DFT results

| crystal | space group | method | result |
|---|---|---|---|
| Ca2Ag8BiSb | P-4m2 | PBEsol | conventional cell volume (Z = 1) 245.9 Å³; volume per atom 20.49 Å³ |
| Ca2TaO3 | C2/m | PET-OMat-S (machine-learned potential) | cell volume V (Z = 2) 149.2 Å³ |